{"compound": "columbite calcium metaniobate", "method": "r²SCAN with the gap of HSE06, with independent particles", "thin-film extinction coefficient (k) at λ = 532 nm": 0.00, "n_film(532 nm)": 2.16}
{"compound": "MgZn7O8", "space_group": "P3m1, trigonal", "method": "r²SCAN with the gap of HSE06, with independent particles", "thin-film extinction coefficient (k) at λ = 532 nm": 0.00, "n_film(532 nm)": 2.00}